Simulation summary

## TiNiGe half-Heusler
LDA results
volume of the unit cell: 169.8 Å³
number of atoms in the cell: 12

## FeCoSnSi3 [C2]
r2SCAN results
cell volume V (12 atoms): 161.5 Å³
volume per atom: 13.46 Å³

## strontium copper iridium oxide (Sr3CuIrO6) [C2/c, no. 15]
PBEsol results
unit-cell volume (44 atoms): 597.1 Å³

## CdZrN2 [R-3m]
vdW-DF-cx results
conventional cell volume (hexagonal axes): 152.8 Å³
number of atoms in the cell: 12
volume per atom: 12.74 Å³

## Ti-Rh-Pd-Ga compound Ti2RhPdGa2 [P-6m2, no. 187]
r2SCAN results
volume of the conventional unit cell: 88.37 Å³
number of atoms in the cell: 6

## barium hafnium selenide (BaHfSe3) [P63/mmc, no. 194]
r2SCAN+rVV10 results
unit cell volume: 280.2 Å³
number of formula units Z: 2

## KSbTe2 [R-3m]
r2SCAN results
unit cell volume (hexagonal axes): 430.3 Å³
number of formula units Z: 3
volume per atom: 35.86 Å³

## Ir-Pt compound IrPt2 [P-3m1, no. 164]
r2SCAN results
volume of the conventional unit cell: 44.76 Å³
number of formula units Z: 1
volume per atom: 14.92 Å³

## Sr-Ir-Cu compound Sr2IrCu [R3m, no. 160]
PBEsol results
volume of the conventional unit cell (hexagonal axes, 12 atoms): 359.8 Å³

## Hf-Ga compound Hf2Ga7 [P4/mmm, no. 123]
PBE results
unit cell volume (Z = 2): 318.8 Å³

## ordered Mg0.25Hg0.25Zn0.5S [P3m1, no. 156]
PET-OMat-S (machine-learned potential) results
unit cell volume (8 atoms): 180.1 Å³

## Mg-Ce-Sn compound MgCeSn [I4/mmm, no. 139]
r2SCAN results
remark: doubtful
unit-cell volume (Z = 4): 336.9 Å³

## BaFe2B2O6 [I4/mcm, no. 140]
PBE+U results
volume of the unit cell (44 atoms): 647.7 Å³
volume per atom: 14.72 Å³

## palladium boride (Pd2B) [P63/mmc, no. 194]
PET-OMat-S (machine-learned potential) results
unit cell volume (6 atoms): 76.07 Å³

## lead cadmium tin telluride (Pb4Cd2SnTe7) [R3m, no. 160]
MACE-MPA-0 (machine-learned potential) results
unit cell volume (hexagonal axes, Z = 3): 1386 Å³

## rhenium dioxide [Pbcn, no. 60]
r2SCAN+rVV10 results
volume of the conventional unit cell: 124.1 Å³
number of formula units Z: 4